DFT results

formula & space group & theory & remark & result \\
\hline
NbNiCo2 & P4/mmm & LDA (VWN) & - & net moment per formula unit 0.65 μB \\
triclinic LaSc(BO$_3$)$_2$ & P-1 & DFT (r2SCAN) & - & net magnetic moment 0.00 μB/formula unit \\
orthorhombic Zr$_3$CdC & Cmcm & r²SCAN+rVV10 & - & magnetic moment 0.00 μB per formula unit \\
TlFeO3 & R-3c & DFT (PBE) & another spin order may be lower & total magnetic moment per formula unit 3.06 μB \\
trigonal nickel diselenide & P-3m1 & r²SCAN+rVV10 & - & total magnetic moment 0.00 μB/formula unit \\
orthorhombic CsYCdSe$_3$ & Cmcm & r²SCAN+rVV10 & - & total magnetic moment per formula unit 0.00 μB \\
monoclinic Fe$_2$Pd$_5$Au$_2$ & C2/m & DFT (r2SCAN) & - & total magnetic moment per formula unit 8.04 μB \\
tetragonal Ba$_2$SrRuS$_6$ & I4/m & DFT (PBEsol) & another spin order may be lower & total spin moment 0.56 μB/formula unit \\
Cs7Cu7O12(O2)2 & Cmcm & r²SCAN+U & - & total magnetic moment per formula unit 0.00 μB \\
tetragonal Ba$_2$InO$_3$Cl & P4/nmm & r²SCAN+rVV10 & - & magnetic moment per formula unit 0.00 μB \\
NaLaRuH6 & F-43m & DFT (r2SCAN) & - & net moment per formula unit 0.00 μB \\
Bi2GeO5 & Cmc21 & r²SCAN+rVV10 & - & total magnetic moment 0.00 μB per formula unit \\
rhombohedral TiNbC$_2$ & R-3m & DFT (r2SCAN) & - & net magnetic moment 0.00 μB/formula unit \\
hexagonal Y$_2$In$_3$N$_5$ & P6$_3$/mmc & DFT (r2SCAN) & - & net moment per formula unit 0.00 μB \\
orthorhombic Rh$_3$Co$_7$ & Amm2 & DFT (PBEsol) & another spin order may be lower & net moment 13.21 μB/formula unit \\
orthorhombic HgSiS$_3$ & F222 & DFT (PBE) & - & total spin moment per formula unit 0.00 μB \\